DFT results

formula & symmetry & method & remark & net magnetization [μB/atom] \\
\hline
TlY(TeO3)2 & P21/c & r2SCAN meta-GGA & - & 0.00 \\
orthorhombic Li2NiFe3F12 & Cmm2, #35 & r2SCAN+U & the magnetic order is undecided & 0.00 \\
rhombohedral Ni2FeSbO6 & R3, #146 & r2SCAN+U & - & 0.10 \\
tetragonal K2LiAlP2 & P-4m2, #115 & r2SCANh & - & 0.00 \\
orthorhombic SrSnO3 & Imma, #74 & r2SCAN meta-GGA & - & 0.00 \\
monoclinic PbCdOCl2 & P2_1/c, #14 & r2SCAN meta-GGA & - & 0.00 \\
CsMnCl4 & P4/mbm & r2SCAN+U & - & 0.00 \\
trigonal KTm2PS2 & P-3m1, #164 & r2SCAN meta-GGA & 4f moments left out & 0.00 \\
triclinic NbPO5 & P1, #1 & r2SCAN meta-GGA & - & 0.00 \\
tetragonal BaBr2 & P4/n, #85 & r2SCAN+rVV10 & - & 0.00 \\
orthorhombic ScCrFeB6 & Pmma, #51 & DFT (PBE) & - & 0.00 \\
rhombohedral SrGaSbO & R3m, #160 & r2SCAN meta-GGA & - & 0.00 \\